First-principles data

* TlSc2S (space group R-3m): r2SCAN net moment per formula unit 0.00 μB
* FeTlCl6 (space group R-3): r2SCAN (remark: other calculations of this phase find no net moment) magnetic moment per formula unit 5.00 μB
* Co5Mn6Ge (space group Cmmm): r2SCAN total magnetic moment per formula unit 26.5 μB
* Cs2AuF5 (space group P4/mmm): r2SCAN+rVV10 magnetic moment per formula unit 0.00 μB
* B2SeS (space group Cm): HSE06 net moment per formula unit 0.00 μB
* Zn2MnNbO6 (space group P1): HSE06 (remark: other calculations of this phase find no net moment) net magnetic moment 4.0 μB per formula unit
* IrPb2O6 (space group P42/mnm): r2SCAN (remark: the magnetic order is undecided) net magnetic moment 1.11 μB/formula unit
* VNb2HfO8 (space group P2/m): LDA (remark: another spin order may be lower) magnetic moment 2.52 μB per formula unit
* Nb3Al4O14 (space group P-1): r2SCAN (remark: the magnetic order is undecided) net moment 1.00 μB/formula unit
* ReSc6O12 (space group R-3): vdW-DF-cx (remark: other calculations of this phase find no net moment) net magnetic moment 1.00 μB per formula unit
* Au2Be (space group I4/mmm): LDA total magnetic moment 0.00 μB/formula unit
* Ag20Co18Ge3 (space group P-3): r2SCAN (remark: the magnetic order is undecided) net moment per formula unit 32.04 μB
* NbScC2 (space group P63/mmc): r2SCAN total spin moment 0.00 μB/formula unit
* TiZrSe4 (space group P2/m): optB86b-vdW total magnetic moment per formula unit 0.00 μB
* Tl3MnO4 (space group P63): r2SCAN (remark: the magnetic order is undecided) magnetic moment per formula unit 2.0 μB
* MnAgYBr6 (space group Pnn2): r2SCAN+U+rVV10 net magnetic moment 0.00 μB per formula unit